Calculated properties

monoclinic Li₂O₂ (C2/m, monoclinic) | r2SCAN meta-GGA | phonon entropy Sph(50 K) 1.2 J/(mol K) | phonon entropy Sph(100 K) 8.8 J/(mol K) | phonon entropy Sph(200 K) 33.6 J/(mol K) | phonon entropy Sph(298 K) 58.8 J/(mol K) | phonon entropy Sph(600 K) 116.4 J/(mol K) | phonon entropy Sph(1000 K) 164.4 J/(mol K) [measured: Li2O2 (P63/mmc): standard entropy 56.48 J/(mol K) (298 K)]
orthorhombic Se₄Sn₂Zr (Pbam, orthorhombic) | r²SCAN+rVV10 | phonon entropy Sph(50 K) 58.8 J/(mol K) | phonon entropy Sph(100 K) 131.6 J/(mol K) | phonon entropy Sph(200 K) 235.2 J/(mol K) | phonon entropy Sph(298 K) 301.0 J/(mol K) | phonon entropy Sph(600 K) 420.7 J/(mol K) | phonon entropy Sph(1000 K) 509.6 J/(mol K)